DFT results

Compound & Symmetry & Functional & Unit cell volume [Å³] & Number of atoms in the cell & Volume per atom [Å³] \\
\hline
La₇NiRh₄ & Cm, No. 8 & r2SCAN meta-GGA & 660.7 & 24 & 27.53 \\